Computed values

## Ag3BiCd2O6 (C2/m), negative charge carriers (e⁻)
r2SCAN + spin-orbit coupling results
remark: The undoped crystal's own electrons and holes change the coefficient by 10 μV/K or more up to 10¹⁹ per cm³ at 300 K, up to 10²⁰ at 600 K and up to 10²⁰ at 900 K, and the second set's often at heavier doping and lower temperature too. Those values, of which some even have their sign reversed, hang on the overlap, and on giving electrons and holes the same relaxation time. r2SCAN can close a real gap. HSE06 gives these bands a gap of 0.76 eV
300 K Seebeck coefficient when doped to 1e+18 carriers per cubic centimeter: 7 uV/K
300 K Seebeck coefficient when doped to 1e+19 carriers per cubic centimeter: -2 uV/K
300 K Seebeck coefficient when doped to 1e+20 carriers per cubic centimeter: -45 uV/K

## Ga2SbAs (I-42d), electrons
r2SCAN + spin-orbit coupling results
remark: The undoped crystal's own electrons and holes change the coefficient by 10 μV/K or more up to 10¹⁸ per cm³ at 900 K, and the second set's often at heavier doping and lower temperature too. Those values hang on the gap, and on giving electrons and holes the same relaxation time. r2SCAN usually makes a gap too narrow. HSE06 gives these bands a gap of 0.97 eV
300 K Seebeck coefficient when doped to 1e+18 carriers per cubic centimeter: -117 uV/K
300 K Seebeck coefficient when doped to 1e+19 carriers per cubic centimeter: -102 uV/K
300 K Seebeck coefficient when doped to 1e+20 carriers per cubic centimeter: -81 uV/K

## ordered Hf0.25Zr0.75O2 (P1), negative charge carriers (e⁻)
r2SCAN + spin-orbit coupling results
300 K Seebeck coefficient when doped to 1e+18 carriers per cubic centimeter: -699 uV/K
300 K Seebeck coefficient when doped to 1e+19 carriers per cubic centimeter: -502 uV/K
300 K Seebeck coefficient when doped to 1e+20 carriers per cubic centimeter: -309 uV/K
300 K Seebeck coefficient when doped to 1e+21 carriers per cubic centimeter: -141 uV/K

## layered antiperovskite Li7O2Br3 (I4/mmm), holes
r2SCAN + spin-orbit coupling results
300 K Seebeck coefficient when doped to 1e+18 carriers per cubic centimeter: 704 uV/K
300 K Seebeck coefficient when doped to 1e+19 carriers per cubic centimeter: 506 uV/K
300 K Seebeck coefficient when doped to 1e+20 carriers per cubic centimeter: 309 uV/K
300 K Seebeck coefficient when doped to 1e+21 carriers per cubic centimeter: 132 uV/K

## KBPO4F (Cc), negative charge carriers (e⁻)
HSE06 + spin-orbit coupling results
300 K Seebeck coefficient when doped to 1e+18 carriers per cubic centimeter: -421 uV/K
300 K Seebeck coefficient when doped to 1e+19 carriers per cubic centimeter: -228 uV/K
300 K Seebeck coefficient when doped to 1e+20 carriers per cubic centimeter: -71 uV/K

## Ag3InAl2Se6 (I-4), electrons
r2SCAN + spin-orbit coupling results
300 K Seebeck coefficient when doped to 1e+18 carriers per cubic centimeter: -251 uV/K
300 K Seebeck coefficient when doped to 1e+19 carriers per cubic centimeter: -93 uV/K
300 K Seebeck coefficient when doped to 1e+20 carriers per cubic centimeter: -24 uV/K

## CdBeS2 (P-4m2), holes
r2SCAN + spin-orbit coupling results
300 K Seebeck coefficient when doped to 1e+18 carriers per cubic centimeter: 547 uV/K
300 K Seebeck coefficient when doped to 1e+19 carriers per cubic centimeter: 352 uV/K
300 K Seebeck coefficient when doped to 1e+20 carriers per cubic centimeter: 173 uV/K
300 K Seebeck coefficient when doped to 1e+21 carriers per cubic centimeter: 51 uV/K

## KCu3Se2 (C2/m), hole transport
r2SCAN + spin-orbit coupling results
remark: The undoped crystal's own electrons and holes change the coefficient by 10 μV/K or more up to 10¹⁹ per cm³ at 600 K and up to 10²⁰ at 900 K, and the second set's often at heavier doping and lower temperature too. Those values, of which some even have their sign reversed, hang on the gap, and on giving electrons and holes the same relaxation time. r2SCAN usually makes a gap too narrow. HSE06 gives these bands a gap of 1.02 eV
300 K Seebeck coefficient when doped to 1e+18 carriers per cubic centimeter: 583 uV/K
300 K Seebeck coefficient when doped to 1e+19 carriers per cubic centimeter: 386 uV/K
300 K Seebeck coefficient when doped to 1e+20 carriers per cubic centimeter: 192 uV/K
300 K Seebeck coefficient when doped to 1e+21 carriers per cubic centimeter: 64 uV/K

## Cs2Au2SnS4 (Fddd), negative charge carriers (e⁻)
r2SCAN + spin-orbit coupling results
300 K Seebeck coefficient when doped to 1e+18 carriers per cubic centimeter: -386 uV/K
300 K Seebeck coefficient when doped to 1e+19 carriers per cubic centimeter: -197 uV/K
300 K Seebeck coefficient when doped to 1e+20 carriers per cubic centimeter: -63 uV/K
300 K Seebeck coefficient when doped to 1e+21 carriers per cubic centimeter: -40 uV/K

## SrAu2SnSe4 (I222), negative charge carriers (e⁻)
HSE06 + spin-orbit coupling results
300 K Seebeck coefficient when doped to 1e+18 carriers per cubic centimeter: -380 uV/K
300 K Seebeck coefficient when doped to 1e+19 carriers per cubic centimeter: -195 uV/K
300 K Seebeck coefficient when doped to 1e+20 carriers per cubic centimeter: -86 uV/K
300 K Seebeck coefficient when doped to 1e+21 carriers per cubic centimeter: -60 uV/K

## SrY2S4 (Pnma), hole transport
r2SCAN + spin-orbit coupling results
300 K Seebeck coefficient when doped to 1e+18 carriers per cubic centimeter: 518 uV/K
300 K Seebeck coefficient when doped to 1e+19 carriers per cubic centimeter: 321 uV/K
300 K Seebeck coefficient when doped to 1e+20 carriers per cubic centimeter: 139 uV/K
300 K Seebeck coefficient when doped to 1e+21 carriers per cubic centimeter: 46 uV/K

## HfTiO4 (I41md), electrons
r2SCAN + spin-orbit coupling results
300 K Seebeck coefficient when doped to 1e+18 carriers per cubic centimeter: -784 uV/K
300 K Seebeck coefficient when doped to 1e+19 carriers per cubic centimeter: -586 uV/K
300 K Seebeck coefficient when doped to 1e+20 carriers per cubic centimeter: -389 uV/K
300 K Seebeck coefficient when doped to 1e+21 carriers per cubic centimeter: -199 uV/K

## Ba2BiVO6 (Cmc21), negative charge carriers (e⁻)
HSE06 + spin-orbit coupling results
300 K Seebeck coefficient when doped to 1e+18 carriers per cubic centimeter: -594 uV/K
300 K Seebeck coefficient when doped to 1e+19 carriers per cubic centimeter: -396 uV/K
300 K Seebeck coefficient when doped to 1e+20 carriers per cubic centimeter: -202 uV/K
300 K Seebeck coefficient when doped to 1e+21 carriers per cubic centimeter: -30 uV/K

## half-Heusler MgCuSb (F-43m), electrons
HSE06 + spin-orbit coupling results
300 K Seebeck coefficient when doped to 1e+18 carriers per cubic centimeter: -1 uV/K
300 K Seebeck coefficient when doped to 1e+19 carriers per cubic centimeter: -1 uV/K
300 K Seebeck coefficient when doped to 1e+20 carriers per cubic centimeter: -2 uV/K
300 K Seebeck coefficient when doped to 1e+21 carriers per cubic centimeter: -11 uV/K

## zircon-type YAsO4 (I41/amd), electrons
HSE06 + spin-orbit coupling results
300 K Seebeck coefficient when doped to 1e+18 carriers per cubic centimeter: -396 uV/K
300 K Seebeck coefficient when doped to 1e+19 carriers per cubic centimeter: -206 uV/K
300 K Seebeck coefficient when doped to 1e+20 carriers per cubic centimeter: -65 uV/K

## Ga4GeSb2Se (I-42m), hole transport
r2SCAN + spin-orbit coupling results
remark: The undoped crystal's own electrons and holes change the coefficient by 10 μV/K or more up to 10¹⁹ per cm³ at 600 K and up to 10¹⁹ at 900 K, and the second set's often at heavier doping and lower temperature too. Those values, of which some even have their sign reversed, hang on the gap, and on giving electrons and holes the same relaxation time. r2SCAN usually makes a gap too narrow. HSE06 gives these bands a gap of 0.58 eV
300 K Seebeck coefficient when doped to 1e+18 carriers per cubic centimeter: 376 uV/K
300 K Seebeck coefficient when doped to 1e+19 carriers per cubic centimeter: 213 uV/K
300 K Seebeck coefficient when doped to 1e+20 carriers per cubic centimeter: 92 uV/K
300 K Seebeck coefficient when doped to 1e+21 carriers per cubic centimeter: 36 uV/K

## Ba3MgPtO6 (R-3c), negative charge carriers (e⁻)
r2SCAN + spin-orbit coupling results
remark: The electrons are so heavy that they may hop rather than move in bands, which the calculation assumes
300 K Seebeck coefficient when doped to 1e+18 carriers per cubic centimeter: -780 uV/K
300 K Seebeck coefficient when doped to 1e+19 carriers per cubic centimeter: -582 uV/K
300 K Seebeck coefficient when doped to 1e+20 carriers per cubic centimeter: -384 uV/K
300 K Seebeck coefficient when doped to 1e+21 carriers per cubic centimeter: -193 uV/K

## Ga2Se5 (I4/m), holes
r2SCAN + spin-orbit coupling results
300 K Seebeck coefficient when doped to 1e+18 carriers per cubic centimeter: 670 uV/K
300 K Seebeck coefficient when doped to 1e+19 carriers per cubic centimeter: 472 uV/K
300 K Seebeck coefficient when doped to 1e+20 carriers per cubic centimeter: 277 uV/K
300 K Seebeck coefficient when doped to 1e+21 carriers per cubic centimeter: 95 uV/K

## Y3AlO6 (Cmc21), holes
r2SCAN + spin-orbit coupling results
300 K Seebeck coefficient when doped to 1e+18 carriers per cubic centimeter: 654 uV/K
300 K Seebeck coefficient when doped to 1e+19 carriers per cubic centimeter: 456 uV/K
300 K Seebeck coefficient when doped to 1e+20 carriers per cubic centimeter: 261 uV/K
300 K Seebeck coefficient when doped to 1e+21 carriers per cubic centimeter: 80 uV/K

## TeS (P1), holes
HSE06 + spin-orbit coupling results
300 K Seebeck coefficient when doped to 1e+18 carriers per cubic centimeter: 469 uV/K
300 K Seebeck coefficient when doped to 1e+19 carriers per cubic centimeter: 280 uV/K
300 K Seebeck coefficient when doped to 1e+20 carriers per cubic centimeter: 142 uV/K
300 K Seebeck coefficient when doped to 1e+21 carriers per cubic centimeter: 50 uV/K

## Ba2CdB6O12 (R-3), holes
r2SCAN + spin-orbit coupling results
300 K Seebeck coefficient when doped to 1e+18 carriers per cubic centimeter: 735 uV/K
300 K Seebeck coefficient when doped to 1e+19 carriers per cubic centimeter: 536 uV/K
300 K Seebeck coefficient when doped to 1e+20 carriers per cubic centimeter: 338 uV/K
300 K Seebeck coefficient when doped to 1e+21 carriers per cubic centimeter: 140 uV/K

## CsTeF5 (Pnma), electrons
HSE06 + spin-orbit coupling results
300 K Seebeck coefficient when doped to 1e+18 carriers per cubic centimeter: -499 uV/K
300 K Seebeck coefficient when doped to 1e+19 carriers per cubic centimeter: -303 uV/K
300 K Seebeck coefficient when doped to 1e+20 carriers per cubic centimeter: -127 uV/K

## ordered CuGa0.5Al0.5Se2 (I-4), hole transport
HSE06 + spin-orbit coupling results
300 K Seebeck coefficient when doped to 1e+18 carriers per cubic centimeter: 471 uV/K
300 K Seebeck coefficient when doped to 1e+19 carriers per cubic centimeter: 285 uV/K
300 K Seebeck coefficient when doped to 1e+20 carriers per cubic centimeter: 146 uV/K
300 K Seebeck coefficient when doped to 1e+21 carriers per cubic centimeter: 61 uV/K

## InTeS (P21/c), hole transport
r2SCAN + spin-orbit coupling results
remark: The undoped crystal's own electrons and holes change the coefficient by 10 μV/K or more up to 10¹⁹ per cm³ at 300 K, up to 10²⁰ at 600 K and up to 10²⁰ at 900 K, and the second set's often at heavier doping and lower temperature too. Those values hang on the gap, and on giving electrons and holes the same relaxation time. r2SCAN usually makes a gap too narrow. HSE06 gives these bands a gap of 0.46 eV
300 K Seebeck coefficient when doped to 1e+18 carriers per cubic centimeter: 86 uV/K
300 K Seebeck coefficient when doped to 1e+19 carriers per cubic centimeter: 342 uV/K
300 K Seebeck coefficient when doped to 1e+20 carriers per cubic centimeter: 228 uV/K
300 K Seebeck coefficient when doped to 1e+21 carriers per cubic centimeter: 53 uV/K

## NaSnP (P63mc), hole transport
r2SCAN + spin-orbit coupling results
remark: The undoped crystal's own electrons and holes change the coefficient by 10 μV/K or more up to 10¹⁹ per cm³ at 900 K, and the second set's often at heavier doping and lower temperature too. Those values hang on the gap, and on giving electrons and holes the same relaxation time. r2SCAN usually makes a gap too narrow. HSE06 gives these bands a gap of 1.04 eV
300 K Seebeck coefficient when doped to 1e+18 carriers per cubic centimeter: 571 uV/K
300 K Seebeck coefficient when doped to 1e+19 carriers per cubic centimeter: 373 uV/K
300 K Seebeck coefficient when doped to 1e+20 carriers per cubic centimeter: 175 uV/K
300 K Seebeck coefficient when doped to 1e+21 carriers per cubic centimeter: 32 uV/K

## chalcopyrite ZnSnAs2 (I-42d), electrons
HSE06 + spin-orbit coupling results
300 K Seebeck coefficient when doped to 1e+18 carriers per cubic centimeter: -132 uV/K
300 K Seebeck coefficient when doped to 1e+19 carriers per cubic centimeter: -41 uV/K

## Ga3AsTeSe2 (Cm), hole transport
r2SCAN + spin-orbit coupling results
remark: The undoped crystal's own electrons and holes change the coefficient by 10 μV/K or more up to 10¹⁸ per cm³ at 600 K and up to 10¹⁹ at 900 K, and the second set's often at heavier doping and lower temperature too. Those values, of which some even have their sign reversed, hang on the gap, and on giving electrons and holes the same relaxation time. r2SCAN usually makes a gap too narrow. HSE06 gives these bands a gap of 0.85 eV
300 K Seebeck coefficient when doped to 1e+18 carriers per cubic centimeter: 455 uV/K
300 K Seebeck coefficient when doped to 1e+19 carriers per cubic centimeter: 264 uV/K
300 K Seebeck coefficient when doped to 1e+20 carriers per cubic centimeter: 110 uV/K
300 K Seebeck coefficient when doped to 1e+21 carriers per cubic centimeter: 26 uV/K

## Sr6GeO8 (Fm-3m), holes
HSE06 + spin-orbit coupling results
300 K Seebeck coefficient when doped to 1e+18 carriers per cubic centimeter: 714 uV/K
300 K Seebeck coefficient when doped to 1e+19 carriers per cubic centimeter: 516 uV/K
300 K Seebeck coefficient when doped to 1e+20 carriers per cubic centimeter: 318 uV/K
300 K Seebeck coefficient when doped to 1e+21 carriers per cubic centimeter: 123 uV/K

## half-Heusler ScPtBi, hole transport
HSE06 + spin-orbit coupling results
300 K Seebeck coefficient when doped to 1e+18 carriers per cubic centimeter: 26 uV/K
300 K Seebeck coefficient when doped to 1e+19 carriers per cubic centimeter: 135 uV/K
300 K Seebeck coefficient when doped to 1e+20 carriers per cubic centimeter: 65 uV/K

## CaAu2GeSe4 (I222), hole transport
r2SCAN + spin-orbit coupling results
remark: The undoped crystal's own electrons and holes change the coefficient by 10 μV/K or more up to 10¹⁸ per cm³ at 900 K, and the second set's often at heavier doping and lower temperature too. Those values hang on the gap, and on giving electrons and holes the same relaxation time. r2SCAN usually makes a gap too narrow. HSE06 gives these bands a gap of 1.52 eV
300 K Seebeck coefficient when doped to 1e+18 carriers per cubic centimeter: 456 uV/K
300 K Seebeck coefficient when doped to 1e+19 carriers per cubic centimeter: 261 uV/K
300 K Seebeck coefficient when doped to 1e+20 carriers per cubic centimeter: 94 uV/K
300 K Seebeck coefficient when doped to 1e+21 carriers per cubic centimeter: 20 uV/K

## Ca3BiAs (Pmmn), negative charge carriers (e⁻)
r2SCAN + spin-orbit coupling results
remark: The undoped crystal's own electrons and holes change the coefficient by 10 μV/K or more up to 10¹⁹ per cm³ at 900 K, and the second set's often at heavier doping and lower temperature too. Those values hang on the gap, and on giving electrons and holes the same relaxation time. r2SCAN usually makes a gap too narrow. HSE06 gives these bands a gap of 0.90 eV
300 K Seebeck coefficient when doped to 1e+18 carriers per cubic centimeter: -502 uV/K
300 K Seebeck coefficient when doped to 1e+19 carriers per cubic centimeter: -318 uV/K
300 K Seebeck coefficient when doped to 1e+20 carriers per cubic centimeter: -182 uV/K
300 K Seebeck coefficient when doped to 1e+21 carriers per cubic centimeter: -59 uV/K

## BaSr2As4 (Fdd2), negative charge carriers (e⁻)
r2SCAN + spin-orbit coupling results
remark: The undoped crystal's own electrons and holes change the coefficient by 10 μV/K or more up to 10¹⁹ per cm³ at 900 K, and the second set's often at heavier doping and lower temperature too. Those values hang on the gap, and on giving electrons and holes the same relaxation time. r2SCAN usually makes a gap too narrow. HSE06 gives these bands a gap of 1.11 eV
300 K Seebeck coefficient when doped to 1e+18 carriers per cubic centimeter: -450 uV/K
300 K Seebeck coefficient when doped to 1e+19 carriers per cubic centimeter: -256 uV/K
300 K Seebeck coefficient when doped to 1e+20 carriers per cubic centimeter: -95 uV/K
300 K Seebeck coefficient when doped to 1e+21 carriers per cubic centimeter: -43 uV/K